Computed values

r2SCAN meta-GGA run on Ti4GaSnC2 (P-6m2) finished: reflectance at 450 nm = 43 %, reflectance at 550 nm = 49 %, reflectance at 633 nm = 51 %, reflectance at 650 nm = 52 %